| formula | symmetry | case | method | lowest optical phonon at the zone centre (negative if imaginary) [cm⁻¹] |
|---|---|---|---|---|
| CrRu₂Ir₆ | C2/m | - | GGA-PBEsol | 102.5 |
| TiS | P6₃/mmc | under +3% shear between [112̄0] and [11̄00] | GGA-PBEsol | 251.5 |
| ZrCu₂Zn | Fm3̄m | - | PET-MAD-S 1.6 (machine-learned potential) | 139.8 |
| Pt₃Au₂ | R3̄m | - | HSE | 31.26 |
| ScGa₂Al₂N₅ | R3m | - | SevenNet-l3i5 (machine-learned potential) | 64.52 |
| Al₂B₂AsBi₃ | C2 | - | SevenNet-0 (machine-learned potential) | 41.07 |
| YCuOSe | P4/nmm | - | PET-OMat-S (machine-learned potential) | 54.16 |
| wurtzite ZnO | P63mc | - | LDA | 87.49 |